Computed values

- antifluorite Li2S [Fm-3m, cubic]: AMSET (r2SCAN's bands fitted to HSE06's, with spin-orbit coupling) S (AMSET, p = 10¹⁹ cm⁻³, T = 300 K) 391 μV K⁻¹, electrical conductivity σ computed with AMSET for 10¹⁹ cm⁻³ hole doping at 300 K 18 S/cm, second-best-axis μp at 300 K computed with AMSET 15 cm²/(V s), inverse hole lifetime due to polar phonons in the impurity-free crystal at 300 K 81.6 per ps, POP share of the total hole scattering rate at 300 K (pure crystal) 84 %